DFT results

With r2SCAN meta-GGA, we obtain for Rb2Na2BaF7 [C2/m, No. 12] an energy above the convex hull of 51 meV atom⁻¹, a cohesive energy of 3.95 eV per atom and a D_calc of 3.95 g cm⁻³.
Calculations on Rb3CuHg2F9 [C2/m, No. 12] with r2SCAN+U yield an energy above the convex hull of 7 meV atom⁻¹, a D_calc of 5.86 g cm⁻³ and a formation energy per atom including spin-orbit coupling of -2.245 eV per atom.
With r2SCAN+U+rVV10, we obtain for K2MnAuBr6 [I4/m, No. 87] an energy above the convex hull of 68 meV atom⁻¹, a D_calc of 4.52 g cm⁻³ and a formation energy per atom including spin-orbit coupling of -1.181 eV per atom.
Calculations on ZnNi2WO6 [R3, No. 146] with r2SCAN+U yield an energy above the convex hull of 50 meV atom⁻¹ and a D_calc of 7.27 g cm⁻³.